First-principles data

SrLaAgSe2S (space group Cmcm), point defect N_S | hybrid DFT (HSE06) (remark: further charges may be stable) | acceptor level (−1/0) above E_v: 0.31 eV | acceptor level (−1/0) below E_c: 2.01 eV
Lu(SeO3)F (space group P21/m), point defect Hf_Lu | hybrid DFT (HSE06) | donor level (0/+1) above E_v: 3.84 eV | donor level (0/+1) below E_c: 1.57 eV | acceptor level (−1/0) above E_v: 3.87 eV | acceptor level (−1/0) below E_c: 1.54 eV
aluminium nitride (AlN), (V_N–Y_Al) defect complex | hybrid DFT (HSE06) | acceptor level (−1/0) above E_v: 4.36 eV | acceptor level (−1/0) below E_c: 1.24 eV | double acceptor level (−2/−1) above E_v: 5.15 eV | double acceptor level (−2/−1) below E_c: 0.45 eV
CdZnS2 (space group Pna21), S on Zn's site | DD-RSH-CAM | double acceptor level (−2/−1) above E_v: 2.60 eV | double acceptor level (−2/−1) below E_c: 0.73 eV
zinc(II) bromide (ZnBr2) (space group I41/acd), point defect Zn_i | hybrid DFT (HSE06) (remark: further charges may be stable) | double donor level (+1/+2) above E_v: 2.50 eV | double donor level (+1/+2) below E_c: 2.01 eV | donor level (0/+1) above E_v: 2.72 eV | donor level (0/+1) below E_c: 1.79 eV
PNF2 (space group Cmc21), point defect H_i | r2SCAN+rVV10 with HSE06 band edges | transition level (−1/+1) above E_v: 4.04 eV | transition level (−1/+1) below E_c: 3.62 eV
alpha-quartz GeO2 (space group P3121), Y on Ge's site | hybrid DFT (HSE06) (remark: Y_Ge can rearrange into a lower defect; the host may rearrange around Y_Ge(+1); the host may rearrange around Y_Ge(+2); a lower state of Y_Ge(+2) may be missing) | double donor level (+1/+2) above E_v: 0.53 eV | double donor level (+1/+2) below E_c: 4.94 eV
inverse spinel Mg2SnO4 (space group Imma), O vacancy, site 8h at 0 0.02 0.24 | hybrid DFT (HSE06) (remark: further charges may be stable) | double donor level (+1/+2) above E_v: 2.55 eV | double donor level (+1/+2) below E_c: 1.92 eV | donor level (0/+1) above E_v: 2.79 eV | donor level (0/+1) below E_c: 1.68 eV
In2GaF5 (space group C2/c), point defect O_F, 4e Wyckoff site, (x, y, z) = (0, 0.84, 0.25) | hybrid DFT (HSE06) | transition level (−1/+1) above E_v: 1.06 eV | transition level (−1/+1) below E_c: 1.85 eV
ZnIn2Te3Se (space group P1), point defect V_Te, Wyckoff site 1a, x = 0.64, y = 0.14, z = 0.26 | hybrid DFT (HSE06) | transition level (0/+2) above E_v: 0.34 eV | transition level (0/+2) below E_c: 1.30 eV | transition level (−2/0) above E_v: 1.57 eV | transition level (−2/0) below E_c: 0.08 eV
Sr7GeN6 (space group Pbcn), point defect V_N, on the 8d position, fractional coordinates 0.04, 0.4, 0.36 | hybrid DFT (HSE06) (remark: further charges may be stable) | triple donor level (+2/+3) above E_v: 0.50 eV | triple donor level (+2/+3) below E_c: 1.65 eV | double donor level (+1/+2) above E_v: 0.82 eV | double donor level (+1/+2) below E_c: 1.34 eV | donor level (0/+1) above E_v: 2.14 eV | donor level (0/+1) below E_c: 0.01 eV
CdSO4·H2O (space group P21/c), point defect Ag_Cd | r2SCAN with HSE06 band edges | donor level (0/+1) above E_v: 0.87 eV | donor level (0/+1) below E_c: 4.76 eV | acceptor level (−1/0) above E_v: 2.35 eV | acceptor level (−1/0) below E_c: 3.27 eV